| formula | symmetry | system | method | result |
|---|---|---|---|---|
| MoW2O8 | Amm2 | N substituting for O (site 2 of 6), 12.5% N | DFT-HSE06 | near-Fermi-level density of states (DOS, window half-width ≈ 0.4 eV) 0.102 states/eV per atom |
| SnIn₂PdBa | I4mm | (001) surface, outermost layer Pd, subsurface 2 In | DFT-r2SCAN | vacuum work function 4.5 eV |
| Au₄Pt₄Rh | I4/mmm | - | BEEF-vdW | near-Fermi-level density of states (DOS, window half-width ≈ 0.4 eV) 1.222 states/eV per atom; mixing energy relative to Pt₅Au₄ and Rh₅Au₄ in the I4/mmm structure 3.487 meV per atom |
| Mn₂BaSb₂ | I4/mmm | at a temperature of 300 K | r2SCAN+rVV10 | lattice thermal conductivity 2.7 W/(m K); lattice thermal conductivity without isotope scattering 2.7 W/(m K); phonon thermal conductivity for a grain size of 100 nm 1.9 W/(m K); thermal diffusivity of the lattice 1.8 mm²/s; ρc_v 1.45 MJ/(m³ K); anharmonic linewidth/frequency (heat-capacity-weighted, %) 1.3 |
| WVSiGe3 | C2 | - | PET-OMat-S (machine-learned potential) | V/N 15 Å^3/atom |
| tungsten hemiboride (W₂B) | I4/mcm | (001) surface, outermost layer 2 W, subsurface B | DFT-r2SCAN | vacuum work function 5.2 eV |
| SnRhS₃ | P2₁/m | - | r2SCAN+rVV10 | second-order elastic constant C11 130 GPa; second-order elastic constant C12 41.3 GPa; second-order elastic constant C13 23.2 GPa; second-order elastic constant C22 158 GPa; second-order elastic constant C23 23.8 GPa; second-order elastic constant C33 48.6 GPa |
| ZnCuTi₂ | Fm-3m | - | DFT-r2SCAN | optical dielectric constant (real part, 633 nm) 3.8; optical dielectric constant (imaginary part, 633 nm) 18 |